Calculated properties

## Sr₂SnS₃F₂ (Pnma, orthorhombic)
DFT (LDA) results
volume of the unit cell (32 atoms): 624.6 Å³

## FeP₂TeO₈ (P1̄, triclinic)
r²SCAN+U results
volume of the unit cell (24 atoms): 338.4 Å³
volume per atom: 14.10 Å³

## ZrSn2S4Se2 (Cm)
rVV10 results
volume of the unit cell (18 atoms): 448.7 Å³

## MgSnSiO₅ (C2/c, monoclinic)
DFT-r2SCAN results
volume of the unit cell: 364.5 Å³
number of atoms in the cell: 32
volume per atom: 11.39 Å³